Calculated properties

formula & space group & case & method & remark & result & measured \\
\hline
Co$_{4}$MnZn$_{2}$ & No. 65 & - & DFT (r2SCAN) & - & Drude plasma frequency 5.62 eV; Fermi-surface rms average of v$_{F}$ 4.65 ×10⁵ m/s; bulk resistivity × electron mean free path 10.4 ×10⁻¹⁶ Ω m²; minimum plasma frequency 5.59 eV; maximum Drude plasma frequency 5.66 eV; ρ × λ (best axis) 9.20 ×10⁻¹⁶ Ω m² & - \\
Ag5Sb & P-62m & 121Sb Mössbauer spectrum & DFT (r2SCAN) & - & isomeric shift of Sb referred to InSb -1.46 mm/s; quadrupole coupling eQV_zz at the Sb site 3.36 mm/s; principal component of the electric field gradient at the antimony site -7.66 ×10²¹ V/m²; antimony electric field gradient (EFG) asymmetry parameter 0.00 & - \\
AuPt$_{2}$Sn$_{4}$ & No. 166 & +3% biaxial strain parallel to (0001) & DFT (r2SCAN) & - & volume per atom 23.0 Å^3/atom & - \\
CuNpOSb & No. 129 & - & DFT (LDA) & - & volume per atom 16.6 Å^3/atom & - \\
Cu$_{2}$Li$_{2}$O$_{3}$ & No. 2 & - & r2SCAN+U & - & calculated band-gap energy 0.95 eV & - \\
Ag$_{2}$CuSn$_{2}$ & No. 107 & - & DFT-PBEsol & - & formation energy per atom 0.04 eV atom⁻¹ & - \\
InTh$_{2}$ & No. 140 & - & DFT (r2SCAN) & - & color coordinate L* 87; a* value -3; color parameter b* 1; CIELAB chroma 3 & - \\
CdSeSnTe & No. 186 & - & rev-vdW-DF2 & - & conduction-band effective mass 0.16 m0 & - \\
CGe$_{13}$ & No. 119 & - & vdW-DF2 & - & volume per atom 24.4 Å^3/atom & - \\
Mg$_{2}$RuZn$_{6}$ & No. 12 & - & DFT (r2SCAN) & - & Bader partial charge averaged over Mg sites 1.58 e; Bader partial charge averaged over Ru sites -1.70 e; Bader partial charge averaged over Zn sites -0.24 e & - \\
AlGa$_{6}$N$_{3}$P$_{4}$ & No. 160 & - & hybrid DFT (HSE06) & - & calculated band-gap energy 0.00 eV & - \\
AgBaMg$_{2}$Zn & No. 107 & - & DFT (r2SCAN) & - & unscreened free-carrier plasma energy ħω_p 5.02 eV; smallest principal Drude plasma energy ħω_p 4.73 eV; lowest bulk plasmon energy 9.05 eV; Q$_{LSP}$ (−ε′/ε″) at 633 nm 0.69; solar absorptance α$_{s}$ (opaque) 26 %; T$_{vis}$ of a 10 nm film 31 % & - \\
Bi$_{4}$La$_{2}$Rh (101) & No. 115 & outermost layer Bi, subsurface RhBi & r2SCAN+rVV10 & - & work function Φ 4.39 eV & - \\
La2PuS5 & Pnma & - & DFT (r2SCAN) & - & calculated min. direct gap 0.24 eV; calculated SOC-corrected band gap 0.29 eV & - \\
AuCaPt$_{4}$ (100) & No. 216 & outermost layer half a layer of Ca, subsurface 2 Pt & DFT (r2SCAN) & - & mean in-plane tensile surface stress 2.7 N/m & - \\
CoTe2 & Pa-3 & - & DFT (r2SCAN) & - & Drude plasma frequency 2.34 eV; Fermi-surface rms average of v$_{F}$ 4.08 ×10⁵ m/s; bulk resistivity × electron mean free path 40.3 ×10⁻¹⁶ Ω m²; transport spin polarization 81 % & - \\
Al$_{3}$Ir$_{2}$NiTi$_{3}$ & No. 189 & - & MACE-MPA-0 (machine-learned potential) & without LO-TO splitting & highest-frequency Γ mode without LO–TO splitting 295 cm⁻¹ & - \\
InTi$_{3}$ & No. 221 & - & DFT (r2SCAN) & - & ε$_{2}$ at 0.5 eV excluding the intraband (Drude) term 14; ε$_{2}$ at 0.75 eV excluding the intraband (Drude) term 29; ε$_{2}$ at 1 eV excluding the intraband (Drude) term 32; ε$_{2}$ at 1.25 eV excluding the intraband (Drude) term 30; ε$_{2}$ at 1.5 eV excluding the intraband (Drude) term 32; ε$_{2}$ at 2 eV excluding the intraband (Drude) term 24 & - \\
AgAs$_{2}$Sc$_{3}$Te$_{2}$ & No. 115 & - & DFT-PBEsol & - & formation energy per atom -0.74 eV atom⁻¹ & - \\
Ca$_{3}$Sr$_{2}$ & No. 72 & - & DFT (r2SCAN) & - & formation energy per atom 0.06 eV atom⁻¹ & - \\
CuAl3P2Se2 & P-4m2 & Mg on Al's site, site 2f at 0.5 0.5 0.26, in the growth that favours it most & r2SCAN with HSE06 band edges & - & formation energy for E$_{F}$ in the middle of the band gap 0.94 eV & - \\
Ba$_{2}$O$_{16}$Zr$_{7}$ & No. 148 & - & DFT (r2SCAN) & - & modulus of rigidity (G) 86 GPa; elastic modulus (E) 224 GPa & - \\
CeCsLiO$_{3}$ & No. 63 & - & hybrid DFT (HSE06) & - & calculated band-gap energy 4.21 eV & - \\
tetragonal PZT 50/50 (100) [perovskite (110)]/perovskite yttrium scandate (001) & - & - & r2SCAN+rVV10 & - & shortest interfacial contact distance 1.94 angstrom & - \\
tetragonal Ca$_{2}$ZnN$_{2}$(001)/monoclinic tantalum oxynitride (100) & - & - & r2SCAN+rVV10 & - & work of separation 1.29 J/m²; shortest interfacial contact distance 2.48 angstrom; potential step due to the interface dipole -2.94 eV & - \\
Re$_{4}$Se$_{5}$Te$_{3}$ & No. 156 & - & r2SCAN+D3(BJ) & - & volume per atom 22.7 Å^3/atom & - \\
RbK2TeF & P4/mmm & - & r2SCAN+rVV10 & - & K quadrupolar coupling magnitude 2.70 MHz; highest-frequency K NQR line 1.35 MHz; principal component of the electric field gradient at the tellurium site 5.30 ×10²¹ V/m²; tellurium electric field gradient (EFG) asymmetry parameter 0.00; principal component of the electric field gradient at the fluorine site -1.16 ×10²¹ V/m²; fluorine electric field gradient (EFG) asymmetry parameter 0.00 & - \\
BaCl$_{8}$Na$_{2}$Np & No. 10 & - & r2SCAN+rVV10 & - & effective mass of holes at an angle of 13° to [10$\bar{1}$] 0.56 m0; effective mass of holes at an angle of 16° to [101] 4.7 m0 & - \\
F$_{5}$HRu & No. 15 & - & r2SCAN+rVV10 & - & molecular-field ordering temperature 61 K; T$_{CW}$ -64 K; magnon bandwidth W 16 meV; spin-wave velocity v$_{sw}$ (maximum) 8.7 km s⁻¹; minimum spin-wave velocity 1.0 km s⁻¹ & - \\
Ba$_{4}$S$_{3}$Se & No. 65 & Cl incorporated on the S sublattice, lattice site 4e (0.25, 0.25, 0), growth environment where the defect forms most readily & r2SCAN+rVV10 with HSE06 band edges & further charges may be stable & formation energy for E$_{F}$ in the middle of the band gap -1.26 eV & - \\
CeLaO$_{2}$Os$_{2}$P$_{2}$ & No. 99 & 189Os Mössbauer spectrum & DFT (r2SCAN) & - & Os isomer shift relative to a ¹⁸⁹Ir source 0.54 mm/s & - \\
SnO & Cmce & (001) surface & r2SCAN+rVV10 & - & surface semilocal EA 3.54 eV; E$_{vac}$ − E$_{VBM}$ (semilocal DFT) 5.17 eV & SnO (P4/nmm): surface electron affinity 3.8 eV (printed film about 4 nm thick, UPS), surface ionisation energy 4.65 eV (film, p-type, measured in air, photoelectron spectroscopy in air) \\